Calculated properties

We ran WC on CoGaF6 [R-3] (remark: another spin order may be lower) and found that its total magnetic moment is 4.0 μB per formula unit.

When triclinic Co8Se3S13 [#1] is calculated with r2SCAN, the total magnetic moment is 8.00 μB per formula unit.